crystal  symmetry  method  Ziman resistivity ρe-ph at T = 77 K (r²SCAN plus SOC correction, if any) [uOhm cm]
Sc3Te2S2  C2/m  the Boltzmann equation for a metal (r²SCAN, scaled by Ziman's formula, with PBEsol's spin-orbit correction)  5.64
Ga5PdPa  P4/mmm, #123  the Boltzmann equation for a metal (r²SCAN, scaled by Ziman's formula, with PBEsol's spin-orbit correction)  3.73
Ru7W  P-6m2, #187  the Boltzmann equation for a metal (r²SCAN, scaled by Ziman's formula, with PBEsol's spin-orbit correction)  1.70